crystal, space group, functional, result
Ag₂Mg₄Y, "Cmmm, no. 65", r2SCAN, nearest neighbours (Ag–Ag) 2.66 Å; nearest neighbours (Mg–Ag) 2.75 Å; nearest neighbours (Y–Ag) 3.29 Å
Ga₂Ca₆Sb, "Immm, no. 71", r2SCAN, nearest neighbours (Ga–Ga) 2.53 Å; nearest neighbours (Ca–Ga) 3.03 Å; nearest neighbours (Ca–Sb) 3.26 Å
Mo₄Nb₃Ti₄, "C2/m, no. 12", r2SCAN, nearest neighbours (Nb–Mo) 2.69 Å; nearest neighbours (Ti–Mo) 2.71 Å
ordered Hf₀.₅Zr₁.₅CTe, "P3m1, no. 156", r2SCAN, nearest neighbours (Hf–C) 2.33 Å; nearest neighbours (Zr–C) 2.36 Å; nearest neighbours (Hf–Te) 2.94 Å; nearest neighbours (Zr–Te) 2.96 Å
USrRb₂Se₄, "P2/m, no. 10", r²SCAN+rVV10, nearest neighbours (U–Se) 2.81 Å; nearest neighbours (Sr–Se) 3.08 Å; nearest neighbours (Rb–Se) 3.35 Å
ScPuO3, Pnma, r2SCAN, nearest neighbours (Sc–O) 2.08 Å; nearest neighbours (Pu–O) 2.32 Å
Ta3SBr6Cl, P3m1, r²SCAN+rVV10, nearest neighbours (Ta–S) 2.39 Å; nearest neighbours (Ta–Br) 2.54 Å; nearest neighbours (Ta–Cl) 2.71 Å
MoW₂Ta₈, "C2/m, no. 12", r2SCAN, nearest neighbours (Ta–W) 2.71 Å; nearest neighbours (Ta–Mo) 2.74 Å
Cu₂SrF₆, "C2/m, no. 12", r2SCAN, nearest neighbours (Cu–F) 1.89 Å; nearest neighbours (Sr–F) 2.42 Å
Li2FeO3, C2, r²SCAN+U, nearest neighbours (Fe–O) 1.86 Å; nearest neighbours (Li–O) 2.01 Å
Y₂La₂S₃, "C2/m, no. 12", r²SCAN+rVV10, nearest neighbours (Y–S) 2.72 Å; nearest neighbours (La–S) 2.89 Å
C₁₀H₂₀MnO₁₂, "P1̄, no. 2", r²SCAN+U+rVV10, nearest neighbours (H–O) 0.97 Å; nearest neighbours (H–C) 1.08 Å; nearest neighbours (C–O) 1.26 Å; nearest neighbours (Mn–O) 2.15 Å
C12H14N2NiO4, C2/c, r²SCAN+rVV10, nearest neighbours (N–H) 1.03 Å; nearest neighbours (H–C) 1.08 Å; nearest neighbours (C–O) 1.27 Å; nearest neighbours (C–C) 1.39 Å; nearest neighbours (Ni–O) 2.04 Å
ordered Ta₀.₂₅Nb₀.₇₅Mo, "Pmmm, no. 47", r2SCAN, nearest neighbours (Nb–Mo) 2.78 Å; nearest neighbours (Ta–Mo) 2.79 Å
CdK₂SeS, "P2₁/m, no. 11", r²SCAN+rVV10, nearest neighbours (Cd–S) 2.44 Å; nearest neighbours (Cd–Se) 2.72 Å; nearest neighbours (K–S) 3.07 Å
MnTl₃Li₃Cl₈, "R3̄m, no. 166", r²SCAN+U+rVV10, nearest neighbours (Mn–Cl) 2.56 Å; nearest neighbours (Li–Cl) 2.57 Å; nearest neighbours (Tl–Cl) 3.14 Å